At the rev-vdW-DF2 level, MoW3 [Immm] shows a conventional cell volume of 126.6 Å³ and a number of formula units Z of 2.

According to PBE, B2 ScAg has a conventional cell volume of 40.59 Å³, a number of atoms in the cell of 2 and a volume per atom of 20.30 Å³.

According to r²SCAN, In₂Sn₂Te₅ [P3̄m1, trigonal] has a unit-cell volume (9 atoms) of 293.8 Å³.

At the rVV10 level, α-SnSe [Pnma, orthorhombic] shows a cell volume of 230.2 Å³ and a number of atoms in the cell of 8.

According to PBEsol, Sr₂HfS₄ [Pbam, orthorhombic] has a unit-cell volume (Z = 2) of 337.1 Å³.

At the r2SCANh level, Ta2O5 [C2] shows a cell volume V (Z = 2) of 155.8 Å³.

At the r²SCAN level, MnFe₄Pt₁₅ [P4/mmm, tetragonal] shows a volume of the conventional unit cell (20 atoms) of 295.7 Å³.

At the r²SCAN level, Re2MnNiSi2 [Ama2] shows a conventional cell volume of 284.4 Å³ and a number of atoms in the cell of 24.

According to LDA, TiMoCN [R3m, rhombohedral] has a unit-cell volume (hexagonal axes, 12 atoms) of 116.2 Å³.

At the r²SCAN level, SrCaPb [Pnma, orthorhombic] shows a unit cell volume (Z = 4) of 427.3 Å³.

According to rigid-ion Morse (force field), Sr₂ZrSnO₆ [P4/mcc, tetragonal] has a unit cell volume of 275.3 Å³, a number of atoms in the cell of 20 and a volume per atom of 13.76 Å³.

According to PBEsol, RbCuF3 [Pm-3m] has a cell volume (5 atoms) of 66.82 Å³.

According to PBEsol, SrAu2GeS2Se2 [C2] has a unit-cell volume of 398.4 Å³ and a number of atoms in the cell of 16.

At the r²SCAN level, InAlO3 [Pnma] shows a cell volume (20 atoms) of 237.4 Å³.

At the LDA level, MgHg₃S₂O₂ [P3m1, trigonal] shows a cell volume V (8 atoms) of 155.2 Å³.

According to HSE06, Ba₂CuO₃ [Immm, orthorhombic] has a unit cell volume (12 atoms) of 203.8 Å³ and a volume per atom of 16.99 Å³.